Calculated properties

We ran DFT (r2SCAN) on F6Rb3Y (P21/c) and found that its centre of the filled Rb p states is -6.73 eV and its height of the F p band's lower edge above the Rb p band's upper edge is 5.17 eV.